[MACE-MPA-0 (machine-learned potential)] ζ′-Au5Sn: unit cell volume (hexagonal axes) = 342.1 Å³, number of formula units Z = 3
[PBE] Li2TaNbS6 (R3): unit cell volume (hexagonal axes) = 599.2 Å³, number of formula units Z = 3
[r2SCAN] Ba2Sr2P2O (I4/mmm): unit cell volume (Z = 2) = 399.3 Å³
[r2SCAN] KHgN3O6 (R3): unit cell volume (hexagonal axes, 33 atoms) = 478.1 Å³, volume per atom = 14.49 Å³
[r²SCAN+rVV10] Ba4O3 (P-43m): unit cell volume (7 atoms) = 219.2 Å³
[r²SCAN+rVV10] NaTlTe2 (P-6m2): unit cell volume (4 atoms) = 140.1 Å³
[r²SCAN+rVV10] NpI3Cl (Cmcm): unit cell volume = 825.0 Å³, number of formula units Z = 4, volume per atom = 41.25 Å³
[PET-OMat-S (machine-learned potential)] Ba2FeTe3 (P-6): unit cell volume (6 atoms) = 301.6 Å³, volume per atom = 50.27 Å³
[GFN1-xTB (tight binding)] Al5P2As2Sb (R3m): unit cell volume (hexagonal axes) = 664.4 Å³, number of formula units Z = 3
[HSE06] LaFeGe3 (I4mm): unit cell volume = 185.1 Å³, number of atoms in the cell = 10
[PBEsol+U] CdBe2S2Se (Imm2): unit cell volume = 215.1 Å³, number of formula units Z = 2, volume per atom = 17.93 Å³
[r2SCAN] Ta2NbMoCN3 (P3m1): unit cell volume (8 atoms) = 85.76 Å³
[r2SCAN] Pd4Sb (I4/m): unit cell volume = 159.3 Å³, number of formula units Z = 2
[r2SCAN] Hg2Ti5N4 (P-3m1): unit cell volume = 134.0 Å³, number of atoms in the cell = 11
[r2SCAN] Sc2Sn (I4/mmm): unit cell volume (Z = 2) = 138.8 Å³
[r2SCAN] Ca3Ga3Si2 (Cmcm): unit cell volume (Z = 4) = 696.6 Å³